crystal; space group; functional; remark; result
N3 Na1 Zr2; Immm, orthorhombic; DFT (r2SCAN); -; "cell volume 147.6 Å³; number of formula units Z 2; volume per atom 12.30 Å³"
cubic double perovskite strontium zinc tungstate; -; DFT-PBEsol; -; "cell volume 498.3 Å³; number of atoms in the cell 40"
Al2 Lu3 N1 Sc3; Fmm2, orthorhombic; DFT-PBEsol; -; "volume of the conventional unit cell 726.1 Å³; number of atoms in the cell 36"
H4CaMgO4; C2/m; PBE+D3(BJ); -; "unit cell volume 185.4 Å³; number of atoms in the cell 20"
ZrTeSe; P-3m1; rVV10; -; "unit cell volume (12 atoms) 344.0 Å³; volume per atom 28.67 Å³"
Zr2OsCo; R-3m; DFT (r2SCAN); not the ground state; "volume of the conventional unit cell (hexagonal axes) 206.1 Å³; number of atoms in the cell 12"
ScAg3Hg2; P-62m; DFT (r2SCAN); -; "cell volume 114.7 Å³; number of formula units Z 1"
BaSrZr2O6; P4/mmm; hybrid DFT (HSE06); -; "unit cell volume 144.5 Å³; number of atoms in the cell 10"
lead (Pb); Im-3m, cubic; rVV10; -; "volume of the unit cell 64.59 Å³; number of atoms in the cell 2"
Sc2InYN4; Cmmm; PET-OMAD-S+D3(BJ) (machine-learned potential); -; "unit cell volume 192.4 Å³; number of formula units Z 2"
Cu3 Na1 S2 Te2 Zr1; Cmm2, orthorhombic; DFT (LDA); -; "unit-cell volume 396.6 Å³; number of formula units Z 2"
Ni2 Re1; Immm, orthorhombic; DFT (r2SCAN); -; "conventional cell volume (Z = 2) 70.62 Å³; volume per atom 11.77 Å³"